amorphous silicon-carbon-hydrogen (67 at.% Si, 13 at.% C and 20 at.% H, 2.402 g/cc)
functional: r2SCAN+rVV10
remark: a learned potential made the glass; the alloy has partly unmixed
isochoric specific heat capacity from harmonic phonons at 500 K: 0.965 J/g·K
isochoric specific heat capacity from harmonic phonons at 600 K: 1.01 J/g·K

amorphous Hf70Si30 oxide
functional: r2SCAN+rVV10
remark: a learned potential made the glass
isochoric specific heat capacity from harmonic phonons at 100 K: 0.131 J/g·K
isochoric specific heat capacity from harmonic phonons at 150 K: 0.196 J/g·K
isochoric specific heat capacity from harmonic phonons at 200 K: 0.248 J/g·K
isochoric specific heat capacity from harmonic phonons at 250 K: 0.288 J/g·K
isochoric specific heat capacity from harmonic phonons at room temperature: 0.320 J/g·K
isochoric specific heat capacity from harmonic phonons at 400 K: 0.362 J/g·K

amorphous Fe0.54Co0.18Ta0.18B0.1
functional: DFT-r2SCAN
remark: a learned potential made the glass
isochoric specific heat capacity from harmonic phonons at 500 K: 0.321 J/g·K
isochoric specific heat capacity from harmonic phonons at 600 K: 0.325 J/g·K

amorphous Al0.56Si0.3La0.14O1.65
functional: r2SCAN+rVV10
remark: a learned potential made the glass
isochoric specific heat capacity from harmonic phonons at 500 K: 0.789 J/g·K
isochoric specific heat capacity from harmonic phonons at 600 K: 0.831 J/g·K

amorphous In0.55Zn0.35Al0.1O1.33
functional: r2SCAN+rVV10
remark: a learned potential made the glass
isochoric specific heat capacity from harmonic phonons at 100 K: 0.189 J/g·K
isochoric specific heat capacity from harmonic phonons at 150 K: 0.272 J/g·K
isochoric specific heat capacity from harmonic phonons at 200 K: 0.336 J/g·K
isochoric specific heat capacity from harmonic phonons at 250 K: 0.382 J/g·K
isochoric specific heat capacity from harmonic phonons at room temperature: 0.415 J/g·K
isochoric specific heat capacity from harmonic phonons at 400 K: 0.456 J/g·K

amorphous Se0.61S0.31Ge0.08
functional: r2SCAN+rVV10
remark: a learned potential made the glass
isochoric specific heat capacity from harmonic phonons at 500 K: 0.379 J/g·K
isochoric specific heat capacity from harmonic phonons at 600 K: 0.382 J/g·K

amorphous B0.68Na0.17P0.15O1.48
functional: r2SCAN+rVV10
remark: a learned potential made the glass
isochoric specific heat capacity from harmonic phonons at 100 K: 0.333 J/g·K
isochoric specific heat capacity from harmonic phonons at 150 K: 0.489 J/g·K
isochoric specific heat capacity from harmonic phonons at 200 K: 0.627 J/g·K
isochoric specific heat capacity from harmonic phonons at 250 K: 0.748 J/g·K
isochoric specific heat capacity from harmonic phonons at room temperature: 0.854 J/g·K
isochoric specific heat capacity from harmonic phonons at 400 K: 1.03 J/g·K

amorphous Ge33Se37S30
functional: r2SCAN+rVV10
remark: a learned potential made the glass
isochoric specific heat capacity from harmonic phonons at 100 K: 0.234 J/g·K
isochoric specific heat capacity from harmonic phonons at 150 K: 0.295 J/g·K
isochoric specific heat capacity from harmonic phonons at 200 K: 0.330 J/g·K
isochoric specific heat capacity from harmonic phonons at 250 K: 0.351 J/g·K
isochoric specific heat capacity from harmonic phonons at room temperature: 0.363 J/g·K
isochoric specific heat capacity from harmonic phonons at 400 K: 0.377 J/g·K

amorphous Fe0.72Co0.17P0.11
functional: DFT-r2SCAN
remark: a learned potential made the glass; some cells are partly ordered
isochoric specific heat capacity from harmonic phonons at 100 K: 0.243 J/g·K
isochoric specific heat capacity from harmonic phonons at 150 K: 0.334 J/g·K
isochoric specific heat capacity from harmonic phonons at 200 K: 0.381 J/g·K
isochoric specific heat capacity from harmonic phonons at 250 K: 0.408 J/g·K
isochoric specific heat capacity from harmonic phonons at room temperature: 0.424 J/g·K
isochoric specific heat capacity from harmonic phonons at 400 K: 0.441 J/g·K

amorphous B0.51Si0.49O1.75
functional: r2SCAN+rVV10
remark: a learned potential made the glass
isochoric specific heat capacity from harmonic phonons at 500 K: 1.07 J/g·K
isochoric specific heat capacity from harmonic phonons at 600 K: 1.16 J/g·K

amorphous Hf0.51Sr0.34La0.15O1.58
functional: r2SCAN+rVV10
remark: a learned potential made the glass
isochoric specific heat capacity from harmonic phonons at 100 K: 0.150 J/g·K
isochoric specific heat capacity from harmonic phonons at 150 K: 0.211 J/g·K
isochoric specific heat capacity from harmonic phonons at 200 K: 0.256 J/g·K
isochoric specific heat capacity from harmonic phonons at 250 K: 0.288 J/g·K
isochoric specific heat capacity from harmonic phonons at room temperature: 0.311 J/g·K
isochoric specific heat capacity from harmonic phonons at 400 K: 0.339 J/g·K

Si₁₉.₅B₁₆.₆O₆₃.₉ glass
functional: r2SCAN+rVV10
remark: a learned potential made the glass
isochoric specific heat capacity from harmonic phonons at 100 K: 0.294 J/g·K
isochoric specific heat capacity from harmonic phonons at 150 K: 0.443 J/g·K
isochoric specific heat capacity from harmonic phonons at 200 K: 0.573 J/g·K
isochoric specific heat capacity from harmonic phonons at 250 K: 0.687 J/g·K
isochoric specific heat capacity from harmonic phonons at room temperature: 0.786 J/g·K
isochoric specific heat capacity from harmonic phonons at 400 K: 0.944 J/g·K

amorphous hafnium silicon zirconium oxynitride (Si/(Hf+Si+Zr) = 0.24, Zr/(Hf+Si+Zr) = 0.15, N/(N+O) = 0.23)
functional: r2SCAN+rVV10
remark: a learned potential made the glass
isochoric specific heat capacity from harmonic phonons at 500 K: 0.383 J/g·K
isochoric specific heat capacity from harmonic phonons at 600 K: 0.399 J/g·K

amorphous Al0.69Si0.31O1.66
functional: r2SCAN+rVV10
remark: a learned potential made the glass
isochoric specific heat capacity from harmonic phonons at 100 K: 0.238 J/g·K
isochoric specific heat capacity from harmonic phonons at 150 K: 0.405 J/g·K
isochoric specific heat capacity from harmonic phonons at 200 K: 0.550 J/g·K
isochoric specific heat capacity from harmonic phonons at 250 K: 0.671 J/g·K
isochoric specific heat capacity from harmonic phonons at room temperature: 0.769 J/g·K
isochoric specific heat capacity from harmonic phonons at 400 K: 0.910 J/g·K

amorphous silicon zirconium oxynitride (Zr/(Si+Zr) = 0.05, N/(N+O) = 0.95)
functional: r2SCAN+rVV10
remark: a learned potential made the glass
isochoric specific heat capacity from harmonic phonons at 100 K: 0.155 J/g·K
isochoric specific heat capacity from harmonic phonons at 150 K: 0.296 J/g·K
isochoric specific heat capacity from harmonic phonons at 200 K: 0.430 J/g·K
isochoric specific heat capacity from harmonic phonons at 250 K: 0.548 J/g·K
isochoric specific heat capacity from harmonic phonons at room temperature: 0.649 J/g·K
isochoric specific heat capacity from harmonic phonons at 400 K: 0.800 J/g·K

amorphous In56Sn26Si18 oxide
functional: r2SCAN+rVV10
remark: a learned potential made the glass
isochoric specific heat capacity from harmonic phonons at 100 K: 0.170 J/g·K
isochoric specific heat capacity from harmonic phonons at 150 K: 0.249 J/g·K
isochoric specific heat capacity from harmonic phonons at 200 K: 0.311 J/g·K
isochoric specific heat capacity from harmonic phonons at 250 K: 0.358 J/g·K
isochoric specific heat capacity from harmonic phonons at room temperature: 0.393 J/g·K
isochoric specific heat capacity from harmonic phonons at 400 K: 0.440 J/g·K